First-principles data

1. NiLa (space group Cmcm): r²SCAN cell volume 180.1 Å³, number of atoms in the cell 8
2. CrFeF6 (space group P2_1/c): r2SCAN+U unit-cell volume 199.5 Å³, number of formula units Z 2
3. Al4TbSr (space group R-3m): r²SCAN cell volume V (hexagonal axes) 778.0 Å³, number of formula units Z 6, volume per atom 21.61 Å³
4. W4Nb5 (space group I4/mmm): PET-OMAD-S (machine-learned potential) volume of the unit cell 300.2 Å³, number of formula units Z 2
5. Cd4MgSe5 (space group I-4): r2SCAN+rVV10 volume of the unit cell 557.6 Å³, number of formula units Z 2, volume per atom 27.88 Å³
6. Nd4Sb3 (space group I-43d): r2SCAN+rVV10 unit cell volume (28 atoms) 846.7 Å³
7. C6H8N2OS (space group P2_1/c): r2SCAN+rVV10 volume of the conventional unit cell 715.0 Å³, number of formula units Z 4
8. Ir2Rh2Si3As (space group P2_1/c): r²SCAN volume of the conventional unit cell 465.9 Å³, number of formula units Z 4
9. ScSi2 (scandium disilicide) (space group Cmcm): HSEsol unit cell volume 194.6 Å³, number of atoms in the cell 12
10. TiSiC2 (space group P3m1): r²SCAN cell volume 46.67 Å³, number of formula units Z 1
11. TiGe3 (space group I4/mmm): r²SCAN unit cell volume 135.3 Å³, number of formula units Z 2
12. TiVSi2 (space group Pmmm): r²SCAN cell volume V 54.14 Å³, number of formula units Z 1
13. Be2W (space group Fd-3m): r²SCAN unit cell volume (Z = 8) 249.1 Å³
14. SnTi8GeN4O2 (space group Imm2): PET-MAD-S 1.6 (machine-learned potential) unit-cell volume 371.7 Å³, number of atoms in the cell 32, volume per atom 11.62 Å³
15. Ti2CaSrO6 (space group I-42m): MACE-MPA-0 (machine-learned potential) unit-cell volume 237.6 Å³, number of atoms in the cell 20
16. NiRh4Bi5 (space group C2/c): r2SCAN+rVV10 unit cell volume (Z = 4) 818.0 Å³